Simulation summary

* Mg2Rh3Sn2 in R3m: r2SCAN total DOS at the Fermi energy calculated with SOC 0.54 per eV per atom
* CuZrTiSe4 in Imma, #74: r2SCAN + spin-orbit coupling spin magnetization 0.07 T